DFT results

* Hf3TaRu2 in P4/mmm, No. 123: r2SCAN optical reflectivity R at 450 nm 46 %, optical reflectivity R at 550 nm 54 %, optical reflectivity R at 633 nm 58 %, optical reflectivity R at 650 nm 58 %